r2SCAN+U+rVV10 shifted to the HSE06 gap gives Cs<sub>4</sub>MnSb<sub>2</sub>Br<sub>12</sub> [R-3m] a refractive index at long wavelengths of 2.05, an electronic permittivity of 4.22, a refractive index at 589 nm of 2.18, a birefringence at long wavelengths of 0.001, a birefringence at 589 nm of 0.001 and an onset of direct absorption at 1 per μm of 3.07 eV. r2SCAN meta-GGA gives K<sub>2</sub>Na<sub>2</sub>Eu<sub>4</sub>Nb<sub>2</sub>O<sub>13</sub> [C2/c] a net moment of 1.04 μB/atom. r2SCAN meta-GGA predicts that Sr<sub>2</sub>MnPt<sub>3</sub>Ge<sub>4</sub> [P-4m2] has an energy of formation of -0.77 eV/atom. r2SCAN+rVV10 predicts that Fm-3m Ag(111) on P63/mmc K3Bi(0001) has a shortest distance across of 2.99 Å and an interface dipole of 2.61 eV.